Computed values

r2SCAN meta-GGA gives zinc-blende cadmium telluride (+2.4% biaxial (001) strain at constant perpendicular cell length) an electron band mass of 0.08 m0. In the lab, unstrained CdTe (zincblende, F-43m) shows an electron mass of 0.1 m_e.

DFT (PBE) gives trigonal YGaN₂ (P3m1) (-2% (0001) biaxial strain) an electron band mass of 0.15 m0.